First-principles data

Q: What does DFT-r2SCAN give for K3SrAm2O6 (space group C2/m, no. 12)?
A: The unit cell volume is 415.2 Å³ and the number of atoms in the cell is 24.

Q: What does r²SCAN+rVV10 give for C12H13Fe2NO6S2 (space group P-1)?
A: The unit cell volume (Z = 2) is 812.9 Å³.

Q: What does DFT-PBEsol give for HoTiGe (space group P4/nmm, no. 129)?
A: The unit cell volume is 122.7 Å³ and the number of atoms in the cell is 6.

Q: What does DFT-r2SCAN give for NaCa3OsO6 (space group R-3c, no. 167)?
A: The unit cell volume (hexagonal axes) is 827.6 Å³ and the number of formula units Z is 6.

Task: estimate the SevenNet-0 (machine-learned potential) result for Cs2Pd3Se4 (space group Fmmm, no. 69).
Answer: unit cell volume 1100 Å³ and number of atoms in the cell 36

Q: What does DFT-r2SCAN give for Mn3FeO7(OH) (space group Pm, no. 6)?
A: The unit cell volume (Z = 1) is 114.9 Å³ and the volume per atom is 8.840 Å³.

Q: What does r²SCAN+U give for ZnInMoF6 (space group P312, no. 149)?
A: The unit cell volume (9 atoms) is 154.1 Å³.

Q: What does SevenNet-0+D3(BJ) (machine-learned potential) give for Mg2Zn3CdO6 (space group Cm, no. 8)?
A: The unit cell volume (Z = 2) is 306.2 Å³.

Task: estimate the SevenNet-0 (machine-learned potential) result for ordered Sc0.5In0.5N (space group P4/mmm, no. 123).
Answer: unit cell volume 49.20 Å³ and number of atoms in the cell 4

Task: estimate the MACE-MPA-0 (machine-learned potential) result for BeSO4 (space group I-4, no. 82).
Answer: unit cell volume (Z = 2) 148.5 Å³

Task: estimate the PET-OMat-S (machine-learned potential) result for Mn5Sn2Si (space group Cmmm, no. 65).
Answer: unit cell volume 213.3 Å³ and number of atoms in the cell 16

Q: What does r²SCAN-L give for CuRhAl2 (space group P4/mmm, no. 123)?
A: The unit cell volume is 52.91 Å³ and the number of formula units Z is 1.

Q: What does DFT-PBEsol give for PbZnSe2 (space group P63mc, no. 186)?
A: The unit cell volume is 232.3 Å³ and the number of formula units Z is 2.

Task: estimate the MACE-MPA-0 (machine-learned potential) result for SnGe2SiO8 (space group Cmm2).
Answer: unit cell volume 238.9 Å³ and number of formula units Z 2

Task: estimate the DFT-r2SCAN result for La6Cu6O17 (space group C2/m, no. 12).
Answer: unit cell volume 818.4 Å³ and number of atoms in the cell 58

Task: estimate the DFT-PBEsol result for RbLiPtF6 (space group P-31m).
Answer: unit cell volume 279.6 Å³ and number of atoms in the cell 18

Task: estimate the rVV10 result for Pb2ScTaO6 (space group Pmm2, no. 25).
Answer: unit cell volume (10 atoms) 141.1 Å³

Task: estimate the DFT-PBE result for NbMo (space group Cmmm).
Answer: unit cell volume (Z = 2) 67.32 Å³

Q: What does r²SCAN+rVV10 give for Sc2BiAs (space group R-3m, no. 166)?
A: The unit cell volume (hexagonal axes, Z = 3) is 280.0 Å³.

Task: estimate the r²SCAN+U result for RbCoTeO6 (space group P312, no. 149).
Answer: unit cell volume 140.0 Å³ and number of formula units Z 1

Q: What does PBE+D3(BJ)+SOC give for SiC3 (space group P-6m2, no. 187)?
A: The unit cell volume is 49.19 Å³ and the number of formula units Z is 1.

Q: What does DFT-PBEsol give for Nb3Ru2Mo2 (space group R-3m)?
A: The unit cell volume (hexagonal axes) is 327.4 Å³, the number of atoms in the cell is 21 and the volume per atom is 15.59 Å³.

Task: estimate the r²SCAN+rVV10 result for RbFeCl3 (space group P63/mmc, no. 194).
Answer: unit cell volume 247.3 Å³, number of atoms in the cell 10 and volume per atom 24.73 Å³

Q: What does rVV10 give for AgNCO (space group Cm, no. 8)?
A: The unit cell volume is 471.7 Å³ and the number of formula units Z is 8.

Q: What does rVV10 give for Hg4Br5ClI2 (space group Fmm2)?
A: The unit cell volume is 1659 Å³, the number of formula units Z is 4 and the volume per atom is 34.56 Å³.

Q: What does DFT-PBEsol give for CoPd7 (space group I4/mmm, no. 139)?
A: The unit cell volume (16 atoms) is 226.1 Å³.

Task: estimate the DFT-HSE06 result for MgAlInSnO6 (space group R3, no. 146).
Answer: unit cell volume (hexagonal axes) 326.7 Å³ and number of atoms in the cell 30

Q: What does PET-OMat-S (machine-learned potential) give for BaMg2O3 (space group Immm, no. 71)?
A: The unit cell volume is 164.9 Å³, the number of atoms in the cell is 12 and the volume per atom is 13.74 Å³.

Q: What does LAK give for Ti6AgSb2 (space group P-62m)?
A: The unit cell volume (Z = 1) is 170.7 Å³.

Task: estimate the PBEsol+D3(BJ) result for KNa2AsO4 (space group I-42m, no. 121).
Answer: unit cell volume (Z = 2) 228.8 Å³

Q: What does r²SCAN+rVV10 give for C10H14N4S2 (space group P21/c)?
A: The unit cell volume is 580.2 Å³ and the number of formula units Z is 2.

Q: What does DFT-r2SCAN give for TaW3 (space group Immm, no. 71)?
A: The unit cell volume (8 atoms) is 131.1 Å³.